Computed values

| Formula | Space group | Case | Method | Result |
|---|---|---|---|---|
| Cs2I6Sn double perovskite | - | - | optB86b-vdW | enthalpy of formation -1.0 eV/atom |
| GeHf2 | #140 | barium on the hafnium site, site fraction 1/16 | SOGGA11 | DOS near E_F (about ±0.4 eV) 0.573 states/eV per atom |
| C3H9SBr | #11 | - | r²SCAN+rVV10 | closest C–H contact distance 1.09 Å; closest C–S contact distance 1.79 Å; closest H–Br contact distance 2.78 Å |
| Sc6RhTe2 | P-62m | (10-10) surface | DFT-r2SCAN | surface energy σ 0.8 J/m^2 |